Sc₄Ag₂O (space group I4/mmm, tetragonal) / r2SCAN / unit cell volume: 263.8 Å³ / number of atoms in the cell: 14